First-principles data

When Mg4S5Zn in I-4m2 is calculated with SevenNet-0 (machine-learned potential), the unit cell volume is 450.6 Å³ and the number of atoms in the cell is 20. We ran r2SCAN on InGaTe3 in C2 and found that its unit cell volume is 700.7 Å³, its number of formula units Z is 4 and its volume per atom is 35.04 Å³. We ran HSEsol on copper magnesium tin selenide in I-42m and found that its unit cell volume is 376.0 Å³ and its number of atoms in the cell is 16. We ran PBEsol on Rh4InSn6 in I-42m and found that its unit cell volume is 456.1 Å³, its number of atoms in the cell is 22 and its volume per atom is 20.73 Å³.